Computed values

Formula; Space group; System; Method; Remark; Result
AlZnRh2; Fm-3m, cubic; -; HISS; -; "density of electronic states g(E) within roughly 0.2 eV on either side of the Fermi level 0.199 states/eV per atom; Fermi-surface average of vF 10.98 10⁵ m/s"
BaPtN; P42/mmc; -; optB86b-vdW; -; density of electronic states g(E) within roughly 0.2 eV on either side of the Fermi level 0.297 states/eV per atom
(001) Cr2Ti3N5 surface; Immm, orthorhombic; 14.6 Å film; MS-PBEl; -; "density of electronic states g(E) within roughly 0.2 eV on either side of the Fermi level 0.334 states/eV per atom; spin polarization around the Fermi energy -30.85 %; highest spin moment of any atom 2.492 μ_B"
Al3Co2W; P4/mmm, tetragonal; -; DFT-LDA; -; density of electronic states g(E) within roughly 0.2 eV on either side of the Fermi level 0.536 states/eV per atom
ReCs3H6; Fm-3m, cubic; -; GGA-PBEsol; -; "density of electronic states g(E) within roughly 0.2 eV on either side of the Fermi level 0.634 states/eV per atom; spin polarization around the Fermi energy -100 %; highest spin moment of any atom 0.710 μ_B"
GaFe; Pm-3m, cubic; -; WC+SOC; doubtful: the result may owe much to the strain of another method's geometry; density of electronic states g(E) within roughly 0.2 eV on either side of the Fermi level 1.271 states/eV per atom
(110) Ta2TiC2 surface; C2/c, monoclinic; 13.3 Å film; GGA-PBEsol; -; density of electronic states g(E) within roughly 0.2 eV on either side of the Fermi level 0.498 states/eV per atom
In2NiIrMg4; P-6m2, hexagonal; -; vdW-DF3-opt1; -; density of electronic states g(E) within roughly 0.2 eV on either side of the Fermi level 0.538 states/eV per atom
In3MgO; Pm-3m, cubic; -; LDA+U+SOC; -; density of electronic states g(E) within roughly 0.2 eV on either side of the Fermi level 0.434 states/eV per atom
Sn2YAg; P4/mmm, tetragonal; -; GGA-PBEsol; -; density of electronic states g(E) within roughly 0.2 eV on either side of the Fermi level 0.435 states/eV per atom
NbWTiC3; P3m1, trigonal; -; optB88-vdW; -; density of electronic states g(E) within roughly 0.2 eV on either side of the Fermi level 0.396 states/eV per atom
GaNb3N; Cmcm, orthorhombic; -; r²SCAN; -; "density of electronic states g(E) within roughly 0.2 eV on either side of the Fermi level 0.466 states/eV per atom; GH 100.1 GPa; Young's modulus E in the Hill approximation 260.7 GPa; νH 0.302; longitudinal wave speed cL in a polycrystal 6.525 km/s; transverse wave speed cT in a polycrystalline solid 3.474 km/s"